Computed values

compound & symmetry & method & unit cell volume (hexagonal axes, Z = 3) [Å³] \\
\hline
CoRh4Ge2 & R-3m & r²SCAN & 298.2 \\